La2Ir3AgGa4 [P-4m2] by r2SCAN => energy above hull 66 meV/atom, cohesive energy 5.03 eV/atom, states at Fermi level 0.80 per eV per atom, unenhanced Sommerfeld coefficient 18.8 mJ/(mol K²), density 10.62 g/cm³, formation energy with spin-orbit coupling -0.681 eV/atom
Y4RuSe2 [Cmcm] by r²SCAN+rVV10 => energy above hull 75 meV/atom, cohesive energy 5.45 eV/atom, states at Fermi level 0.61 per eV per atom, unenhanced Sommerfeld coefficient 10.01 mJ/(mol K²), density 5.78 g/cm³
CoNi2Zn [P4/mmm] by PBEsol+DMFT => electronic heat capacity coefficient γ 71.80 mJ/(mol K²)
ScMg2TiCu4 [P4/mmm] by r2SCAN => energy above hull 32 meV/atom, cohesive energy 3.61 eV/atom, states at Fermi level 0.65 per eV per atom, unenhanced Sommerfeld coefficient 12.24 mJ/(mol K²), density 5.41 g/cm³
CoGe2 [I4/mcm] by PBEsol+DMFT at 600 K with a fixed double counting => magnetic ions' share of the states at the poorer edge of the gap by DMFT, taken as 0 if there is no gap or a wide band sets it 0.00 %, electronic heat capacity coefficient by DMFT 4.08 mJ/(mol K²)
Mn2Pd3O8 [C2/m] by r²SCAN+U => isochoric heat capacity (50 K) 30 J/(mol K), isochoric heat capacity (100 K) 88 J/(mol K), isochoric heat capacity (200 K) 187 J/(mol K), isochoric heat capacity (298 K) 244 J/(mol K), isochoric heat capacity (600 K) 300 J/(mol K), isochoric heat capacity (1000 K) 315 J/(mol K)
Ni3RhPt3 [R-3] by r2SCAN => energy above hull 53 meV/atom, cohesive energy 5.27 eV/atom, states at Fermi level 0.94 per eV per atom, unenhanced Sommerfeld coefficient 15.54 mJ/(mol K²), density 15.4 g/cm³, formation energy with spin-orbit coupling -0.055 eV/atom
Ti4AlSn [C2/m] by r2SCAN => energy above hull 69 meV/atom, cohesive energy 4.57 eV/atom, states at Fermi level 0.56 per eV per atom, unenhanced Sommerfeld coefficient 7.98 mJ/(mol K²), density 5.35 g/cm³, formation energy with spin-orbit coupling -0.308 eV/atom